First-principles data

Formula; Symmetry; Case; Method; Result; experiment
SrMg2Bi2; P-3m1; Mg_{Sr}, at the defect's most favorable μ limit; r2SCAN+rVV10 with HSE06 band edges; formation energy in the 0 charge state with the Fermi level at the valence band maximum 0.30 eV; -
Y3Ru2Si3; Cmcm; -; r2SCAN meta-GGA; maximum ρλ over the transport axes 46.4 ×10⁻¹⁶ Ω m²; -
cadmium hafnate; R-3; neutral V_{O}, O-rich growth conditions; r2SCAN meta-GGA; formation energy 5.2 eV; -
Mg2PdAg; Fm-3m; -; r2SCAN meta-GGA; B_0 87 GPa; -
Zr2MoCoIr2Si3; Amm2; -; MACE-MPA-0 (machine-learned potential); B_0 212 GPa; -
InNbO4(110) covered by CuGaS2(110); -; -; r2SCAN+rVV10; "work of separation 1.16 J m-2; shortest interfacial contact distance 1.90 Å; potential step due to the interface dipole 0.66 eV"; -
ErCoSi2; Cmcm; -; r2SCAN meta-GGA; "electron-phonon coupling parameter λ_ep 0.47; proportion of the total e-ph coupling strength λ carried by the three lowest-lying branches 22 %; superconducting transition temperature neglecting 4f magnetic moments 0.99 K; T_c (anisotropic gap, no 4f moments) 1.1 K; McMillan superconducting critical temperature in the absence of 4f moments 1.2 K; T_c (Allen-Dynes, no 4f moments) 1.2 K"; -
defect chalcopyrite mercury selenogallate; -; -; r2SCAN+rVV10; "energy above the convex hull 0.0 meV per atom; atomisation energy per atom 3.11 eV per atom; mass density 6.10 g/cm³; heat of formation with spin-orbit effects included -0.599 eV per atom"; density = 6.185 g/cm³ (tetragonal, X-ray density)